ZrCu₄Ag (F4̄3m), point defect V_Ag⁰, in the silver-rich limit by DFT (r2SCAN) (remark: ends as Cu on Ag's site beside a vacancy of Cu) => ΔEf without atomic relaxation 2.04 eV, net moment change 0.0 μ_B
Mg₁₉BeSe₂₀ (P3m1) by r2SCAN+rVV10 => volume 20.2 Å³ per atom